Calculated properties

- IrAsTe$_4$ [P2/m]: r²SCAN+rVV10 calculated band gap E$_g$ 0.00 eV
- Hf$_3$N [P6$_3$22]: HSE12s calculated band gap E$_g$ 0.00 eV
- UNa$_2$I$_6$ [R$\bar{3}$]: HSE calculated band gap E$_g$ 2.57 eV
- URb$_2$S$_4$ [I4/mmm]: r²SCAN+rVV10 calculated band gap E$_g$ 0.67 eV
- InSn$_3$O [Pm$\bar{3}$m], -1% biaxial strain in the (001) plane: r²SCAN calculated band gap E$_g$ 0.00 eV
- Ir$_3$LaP [I4mm]: r²SCAN calculated band gap E$_g$ 0.00 eV
- Pa$_2$Th$_3$CdTe$_4$ [P4/mmm]: HSE calculated band gap E$_g$ 0.00 eV
- PuAg$_2$NaCl$_6$ [R$\bar{3}$]: r²SCAN+U calculated band gap E$_g$ 1.93 eV
- Na$_3$AsS$_4$ [P$\bar{4}$2$_1$c]: HSE calculated band gap E$_g$ 2.70 eV
- CHKN$_4$O [P2$_1$/c]: r²SCAN+rVV10 calculated band gap E$_g$ 3.97 eV
- NpCs$_2$Te$_3$ [Cmcm]: r²SCAN+rVV10 calculated band gap E$_g$ 0.27 eV
- SnLi$_2$F$_6$ [P$\bar{3}$1m]: HSE12s calculated band gap E$_g$ 8.43 eV